SnBa2TeS5 [Cmc21] was studied in r²SCAN+rVV10, where its Te 5s-band center vs. EF (occupied states) equals -11.91 eV, its 5p orbital population per Te atom (occupied states) equals 3.5, its 3p orbital population per S atom (occupied states) equals 4.9 and its S 3p-band center vs. EF (occupied states) equals -2.96 eV. Within r2SCAN meta-GGA, SnPb4S2Se3 [R-3m] (-1% equibiaxial strain in (0001)) is found to have a theoretical bandgap of 0.26 eV. Within DFT (PBEsol), Cd3NbAu4 [P4/mmm] is found to have an atomic volume of 17.9 Å³/atom. Within r²SCAN+rVV10 with HSE06 band edges, a ZnSnAs2 (110)/Ge3N4 (10-10) junction is found to have a valence-band offset (ZnSnAs2 minus Ge3N4) of 1.20 eV and a conduction-band offset (ZnSnAs2 minus Ge3N4) of -1.98 eV. Within r2SCAN meta-GGA, PaTlK2F8 [I-4m2] is found to have a mean K Bader volume of 19.3 Å³, a mean Tl Bader volume of 28.2 Å³, a mean Pa Bader volume of 14.9 Å³ and a mean F Bader volume of 15.6 Å³. Within r²SCAN with HSE06 band edges, a P-on-Al antisite defect in AlGaP2 [P-4m2] is found to have an unpaired electron number in the q = +2 state of 0.00, an unpaired electron number in the q = +1 state of 1, an unpaired electron number in the q = 0 state of 0.00 and an unpaired electron number in the q = -1 state of 1. Within r²SCAN+U, clinopyroxene FeCaGe2O6 is found to have a bulk-to-shear modulus ratio of 2.60, a longitudinal sound velocity of 5.98 km/s, a shear-wave speed cs of 3.02 km/s, an average elastic wave velocity vm of 3.38 km/s, a TD of 438 K and a minimum lattice contribution to the thermal conductivity of 1.3 W m⁻¹ K⁻¹. Within r²SCAN+rVV10, Bi3Ca8Sb3 [C2] is found to have a stiffness matrix element C46 of -2.1 GPa.